formula  space group  case  theory  remark  result
Cr5Rh6Si  Immm  -  r2SCAN  -  formation enthalpy -0.32 eV/atom
YSc3Te6  P21/m  -  r2SCAN+rVV10  -  mean net atomic charge of Y from Bader analysis 1.83 e; mean net atomic charge of Sc from Bader analysis 1.69 e; mean net atomic charge of Te from Bader analysis -1.15 e
ScTiNi  Pnma  -  PBEsol  -  formation enthalpy -0.37 eV/atom
Y4Te7  P-42m  -  r2SCAN+rVV10  -  plasma energy 3.71 eV; rms band velocity at the Fermi level 10.8 ×10⁵ m/s; resistivity–mean free path product (ρλ) 41.4 ×10⁻¹⁶ Ω m²; min. plasma freq. 0.70 eV; maximum Drude plasma frequency 4.52 eV; ρ0λ along the best axis 28.2 ×10⁻¹⁶ Ω m²
SiC  -  N migration by the interstitial mechanism, 3C, charge 0, unpaired electrons: 1  CCSD(T) embedded in RPA+  HSE06's own value at that k-point differs by 0.56 eV from that with the cell's usual sampling, so the defect's levels disperse or its state differs; The program warned of lost_moment; this method missed its lab check  E_mig for diffusion in three dimensions 2.06 eV
Ba3B6O11F2  P21  -  r2SCAN  -  electron–LO-phonon coupling constant αe 3.60; Eb (electron polaron) 203 meV; polaron-renormalized electron effective mass 1.5 m_0; hole Fröhlich coupling constant 17.9; effective longitudinal optical phonon frequency 53 meV
AlGaSb2(110) with a PtGe overlayer  -  -  r2SCAN with HSE06 band edges  this method failed a lab check: a barrier's change between two contacts on one III–V crystal; this method failed a lab check: a barrier's change between two nitrides or other such compounds on Si or Ge  φBn 0.421 eV; φBp 0.427 eV
Ca2CoB10  Pbam  -  r2SCAN  -  formation enthalpy -0.43 eV/atom
TiGaSi  Cmcm  -  HISS  without LO-TO splitting  highest-frequency Γ mode without LO–TO splitting 418 1/cm
SrAu6Zn  P4/mmm  -  r2SCAN  elastically unstable  11 component of the elastic stiffness tensor in Voigt notation 90.1 GPa; 12 component of the elastic stiffness tensor in Voigt notation 95.7 GPa; 13 component of the elastic stiffness tensor in Voigt notation 91.0 GPa; 33 component of the elastic stiffness tensor in Voigt notation 132 GPa; 44 component of the elastic stiffness tensor in Voigt notation 26.9 GPa; 66 component of the elastic stiffness tensor in Voigt notation 6.1 GPa
Li2HgSiSSe3  Cm  -  r2SCAN-L  -  effective mass of electrons 0.21 m_0
Sr2Pd4Sb3  Cmce  -  r2SCAN  -  CIE 1976 lightness 72; CIE 1976 a* coordinate 5; b* coordinate in CIELAB colour space 7; C*ab 8
GaVF6  R-3  -  HSEsol  -  average volume per atom 12.2 Å3/atom
ZrSiO4  -  Cl migration by the interstitial mechanism, zircon-type, charge -1  RPA+ on HSE06's orbitals  In r2SCAN a form with the displaced host atom further from the guest, or the host further rearranged, lies up to 0.5 eV below the lowest compact form; this method missed its lab check  migration energy barrier in the [0 0 1] direction 0.06 eV
C6H16O4SSn  P-1  -  r2SCAN+rVV10  -  calculated smallest direct gap including spin–orbit coupling (SOC) 5.23 eV
Ni5RhCu2  Immm  -  r2SCAN  -  net magnetization 0.49 μ_B/atom